formula, space group, functional, remark, total magnetic moment per atom [μB/atom]
SrZnCl4, "I41/a, no. 88", DFT (r2SCAN), -, 0.00
Sr2ZrRuO6, P4/mmm, hybrid DFT (HSE06), -, 0.10
Gd3CoGa5, "P-62m, no. 189", DFT (r2SCAN), -, 0.00
Cs2NaAlF6, "Fm-3m, no. 225", PBE0, -, 0.00
Y2Rh3Si, R-3m, DFT (r2SCAN), -, 0.00
CaYbNi4, F-43m, r2SCAN+rVV10, -, 0.17
ZrI2, P21/m, hybrid DFT (HSE06), -, 0.00
FrBiF6, R-3, DFT (PBEsol), -, 0.00
CeNiGa2, "Cmcm, no. 63", DFT (r2SCAN), the magnetic order is undecided, 0.26
TiSn2O4, P42/mbc, DFT (r2SCAN), -, 0.00
Na2MnFeH6, "R3m, no. 160", DFT (PBE), -, 0.50
NaYHg2, "Fm-3m, no. 225", DFT (r2SCAN), -, 0.00